DFT results

formula, space group, system, functional, electronic heat capacity coefficient γ [mJ/(mol K²)]
tetragonal GaNi2Pd, "P4/mmm, no. 123", fixed PdNi2Al cell, PBEsol+DMFT, 24.952
tetragonal Mg4NiRh, "P4/mmm, no. 123", -, PBEsol+DMFT, 5.772
monoclinic ordered MoBr3.5Cl0.5, "Cm, no. 8", -, PBEsol+DMFT, 23.480
tetragonal Co8Fe, "I4/mmm, no. 139", "(100) facet, 3.7 Å thick film", PBEsol+DMFT, 210.06